Simulation summary

According to r2SCAN+rVV10, SnGeS2 (P21/m) has an incompressibility of 31 GPa. At the r²SCAN level, BaSO4 (I41/amd) shows an E_form of -2.41 eV per atom. In experiments on BaSO4 (Pnma), the formation enthalpy is -1473.2 kJ/mol (298 K).